Calculated properties

AuGa on GaN(10-10) was studied in r2SCAN meta-GGA, where its interface energy equals 1.14 J m⁻².
Within r2SCAN meta-GGA, Ag4Au2In (C2/m, no. 12) is found to have a minimum Au–In interatomic distance of 2.69 Å and a nearest-neighbour Ag–Ag distance of 2.74 Å.
ScAg2Ga2 (R-3m, no. 166) was studied in r2SCAN meta-GGA, where its mean Bader charge on scandium atoms equals 1.48 e, its mean Bader charge on silver atoms equals -0.44 e and its mean Bader charge on gallium atoms equals -0.30 e.
Within r2SCAN meta-GGA, Rb2KAsO4 (I-42m, no. 121) is found to have an average volume per atom of 20.6 Å3/atom.
Within r2SCAN with HSE06 band edges, sulfur incorporated on the fluorine sublattice in cubic BaF2 (in the growth that favours it most) (remark: further charges may be stable) is found to have a formation energy with the Fermi level at midgap of 2.97 eV.
MoZnAlB metallic glass (atomic ratio Mo:Zn:Al:B = 44:18:12:26) was studied in r2SCAN meta-GGA (remark: a learned potential made the glass), where its c_v (harmonic, 100 K) equals 0.183 J g⁻¹ K⁻¹, its c_v (harmonic, 150 K) equals 0.253 J g⁻¹ K⁻¹, its c_v (harmonic, 200 K) equals 0.297 J g⁻¹ K⁻¹, its c_v (harmonic, 250 K) equals 0.327 J g⁻¹ K⁻¹, its c_v (harmonic, 300 K) equals 0.348 J g⁻¹ K⁻¹ and its c_v (harmonic, 400 K) equals 0.372 J g⁻¹ K⁻¹.
BaCuGa3 (Cmcm, no. 63) was studied in r2SCAN meta-GGA, where its ⟨V_Bader⟩(Ba) equals 25.3 Å^3, its ⟨V_Bader⟩(Cu) equals 18.6 Å^3 and its ⟨V_Bader⟩(Ga) equals 20.8 Å^3.
Within r2SCAN+rVV10 with HSE06 band edges, arsenic incorporated on the phosphorus sublattice in GeP2 (Pbam, no. 55) (site 4h at 0.11 0.61 0.5, in the growth that favours it most) is found to have a formation energy with the Fermi level at midgap of -0.10 eV.
Within r2SCAN meta-GGA, CaRu2Ge2 (I4/mmm, no. 139) is found to have a resistivity at 300 K with current parallel to a of 22 μΩ cm and a ρ (I ∥ c) at 300 K of 43 μΩ cm.
Within N12, Ti3WC2N2 (R-3m, no. 166) is found to have an average volume per atom of 9.5 Å3/atom.
Within r2SCAN+rVV10 with HSE06 band edges, Cu2O (111) with a CuSe2 (001) overlayer, lattice match 2 (remark: this method failed a lab check: a barrier's change between two metals on one substrate) is found to have a Schottky barrier height for electrons of 1.02 eV and a Schottky barrier height for holes of 0.928 eV.
Within r2SCAN+rVV10, NbNiTe2 (P2_1/c, no. 14) is found to have a Drude plasma energy ħΩ_p of 1.79 eV, a square root of the mean-square Fermi velocity of 2.62 ×10⁵ m/s, a resistivity–mean free path product (ρλ) of 43.2 ×10⁻¹⁶ Ω m², a ħω_p,min of 1.17 eV, a largest principal value of ω_p of 2.56 eV and a ρλ product along the best axis of 23.3 ×10⁻¹⁶ Ω m².
TaSi2 (P3_212, no. 153) was studied in optB88-vdW, where its D(E) averaged from about 0.4 eV below to about 0.4 eV above E_F equals 0.296 states/eV per atom.
Within r2SCAN+U, TlNpSnCl6 (P-31c, no. 163) is found to have a Np-projected spin moment magnitude from a calculation with spin-orbit coupling of 3.58 Bohr magnetons and a net spin moment μ_S from a spin-orbit calculation of 3.88 μB per formula unit.
An arsenic antisite on the silicon site in chalcopyrite CdSiAs2 (I-42d, no. 122) was studied in r2SCAN with HSE06 band edges, where its (+/0) defect level above the top of the valence band equals 1.01 eV, its (+/0) defect level below the bottom of the conduction band equals 0.42 eV, its (0/−) defect level above the top of the valence band equals 1.23 eV and its (0/−) defect level below the bottom of the conduction band equals 0.20 eV.
Within r2SCAN meta-GGA, Cu3AsS (P21/m) is found to have an imaginary part of the dielectric constant due to interband transitions at 3 eV of 3.3 and an imaginary part of the dielectric constant due to interband transitions at 5 eV of 10.
Within r2SCAN+rVV10, AlB2N3 (Cm, no. 8) (at 4 GPa) is found to have an average volume per atom of 8.4 Å3/atom.
ordered TiMoS0.5Se3.5 (P3m1, no. 156) was studied in r2SCAN+rVV10, where its cell length a equals 3.371 Å, its c-axis lattice parameter equals 25.70 Å, its theoretical density equals 5.731 g cm⁻³ and its average nearest-neighbour interatomic distance equals 2.524 Å.
LiSc(BH4)4 (Ccc2, no. 37) was studied in r2SCAN meta-GGA, where its C11 equals 21.3 GPa, its C12 equals 7.1 GPa, its C13 equals 10.2 GPa, its C22 equals 15.2 GPa, its C23 equals 5.7 GPa and its C33 equals 18.2 GPa.
Sr2OCl2 (Ibam, no. 72) was studied in G0W0 from r2SCAN (with r2SCAN's spin-orbit coupling added), where its computed direct QP gap (G₀W₀+SOC) equals 5.86 eV and its computed energy difference between the lowest direct and fundamental quasiparticle gaps (G₀W₀ including spin–orbit coupling) equals 0.03 eV.
ordered Sr0.5Ca0.5F2 (P4/mmm, no. 123) (-2% biaxial strain in the (001) plane) was studied in r2SCAN meta-GGA, where its directionally averaged hole effective mass (harmonic mean) equals 2.258 m₀, its E_strained − E_unstrained equals 6.084 meV/atom and its direction-averaged in-plane stress σ_ip (positive for tension) equals -3.373 GPa.
Within HSE06 + SOC, holes in alpha-Hf2O(PO4)2 (C2/m) is found to have a S at carrier concentration 1e+18 cm⁻³ and T = 900 K of 811 μV K⁻¹, a S at carrier concentration 1e+19 cm⁻³ and T = 900 K of 612 μV K⁻¹, a S at carrier concentration 1e+20 cm⁻³ and T = 900 K of 414 μV K⁻¹ and a S at carrier concentration 1e+21 cm⁻³ and T = 900 K of 216 μV K⁻¹.
LiAg2 (Fd-3m, no. 227) was studied in DFT (PBEsol), where its average volume per atom equals 18.7 Å3/atom.
Within r2SCAN+rVV10, the NiSi (001)/CaF2 (111) interface (remark: this method failed a lab check: work of separation) is found to have a work of interfacial separation of 0.480 J m⁻².
HfFeCo (Imma) was studied in r2SCAN meta-GGA, where its Drude plasma energy ħΩ_p equals 3.68 eV, its square root of the mean-square Fermi velocity equals 3.45 ×10⁵ m/s, its resistivity–mean free path product (ρλ) equals 13.7 ×10⁻¹⁶ Ω m², its ħω_p,min equals 3.51 eV, its largest principal value of ω_p equals 3.79 eV and its ρλ product along the best axis equals 13.0 ×10⁻¹⁶ Ω m².
Electron carriers in elpasolite Rb2KGaF6 (Fm-3m, no. 225) was studied in r2SCAN + SOC, where its S at carrier concentration 1e+18 cm⁻³ and T = 900 K equals -550 μV K⁻¹, its S at carrier concentration 1e+19 cm⁻³ and T = 900 K equals -353 μV K⁻¹ and its S at carrier concentration 1e+20 cm⁻³ and T = 900 K equals -168 μV K⁻¹.
Ba3MnTa4O15 (P4/mbm, no. 127) was studied in r2SCAN+U, where its minimum Mn–O interatomic distance equals 1.88 Å, its minimum Ta–O interatomic distance equals 1.90 Å and its minimum Ba–O interatomic distance equals 2.77 Å.
Sr2Ca2BiSbO (I4mm, no. 107) was studied in r2SCAN+rVV10, where its conduction-band effective mass equals 0.23 m₀.
Within r2SCAN meta-GGA, ordered Cd0.25Zn0.75S0.5Se0.5 (P3m1, no. 156) is found to have a lowest zone-center optical phonon frequency (negative if imaginary) of 37.48 cm-1, a direction-averaged lattice contribution to the thermal conductivity at 300 K of 8.771 W/m-K, a κ_L (⊥ c, 300 K) of 9.720 W/m-K, a lattice thermal conductivity κ_L along c at 300 K of 6.875 W/m-K and a κ_l,avg (300 K, no isotope scattering) of 9.083 W/m-K.
Within r2SCAN with HSE06 band edges, N on Se's site in Mg2ZnSeS2 (Cmc21) (in the growth that favours it most) (remark: further charges may be stable) is found to have a ΔE_f(q = +3) with the Fermi energy at the VBM of 2.44 eV, a ΔE_f(q = +2) with the Fermi energy at the VBM of 2.42 eV, a ΔE_f(q = +1) with the Fermi energy at the VBM of 2.67 eV, a ΔE_f(q = 0) with the Fermi energy at the VBM of 2.90 eV and a ΔE_f(q = -1) with the Fermi energy at the VBM of 3.82 eV.
ScPd9Zn2 (P4/mmm, no. 123) was studied in r2SCAN meta-GGA, where its incompressibility equals 165 GPa.
Within DFT (PBEsol), Cd5ZnS2Te4 (P3m1) (remark: without LO-TO splitting) is found to have a highest phonon wavenumber at q = 0 (without LO–TO splitting) of 302 cm-1.